Br$_6$CdCs$_2$Sn [Fm-3m]; PET-OMat-S (machine-learned potential); volume of the unit cell (Z = 4) 1531 Å³
NbTaSi2C4 [P3m1]; optB88-vdW; unit cell volume 99.33 Å³; number of formula units Z 1
N$_5$NbWZr [Pbca]; r2SCAN meta-GGA; volume of the unit cell 844.2 Å³; number of formula units Z 8
dihafnium silicide [P-62m]; SevenNet-l3i5 (machine-learned potential); unit cell volume (Z = 3) 171.9 Å³; volume per atom 19.10 Å³